C17H12O5 (P-1); r2SCAN+rVV10; minimum C–H interatomic distance 1.08 Å; minimum C–O interatomic distance 1.21 Å; minimum C–C interatomic distance 1.35 Å
Zn4Zr3Se (I4/mcm); r2SCAN meta-GGA; number of electrons in occupied 4d states per Zr atom 3.6; centre of gravity of the occupied Zr 4d states with respect to the Fermi energy -2.20 eV; number of electrons in occupied 3d states per Zn atom 9.9; centre of gravity of the occupied Zn 3d states with respect to the Fermi energy -7.46 eV; number of electrons in occupied 4p states per Se atom 4.4; centre of gravity of the occupied Se 4p states with respect to the Fermi energy -5.37 eV
Ru3IrNiAl5 (P4mm); DFT-LDA (remark: doubtful: it includes the strain energy of another functional's geometry); formation energy from the elements -0.72 eV atom⁻¹
delafossite AgScO2 (R-3m), O vacancy, in equilibrium with the phases into which the crystal would decompose; r2SCAN with HSE06 band edges (remark: further charges may be stable); E_form (EF at midgap) 4.10 eV
TiZr2 (Cmcm); r2SCAN meta-GGA; electronic density of states at the Fermi level N(EF) 0.91 per eV per atom
AgHfSc4 (P4/mmm); WC; atomic volume 21.8 Å^3/atom
Ir2CoCr (Pmmn); r2SCAN meta-GGA; Js 0.15 T; spin polarization at the Fermi level -41 %
Sr2CaSe3 (Immm); r2SCAN+rVV10; VB1–VB2 splitting 0.00 eV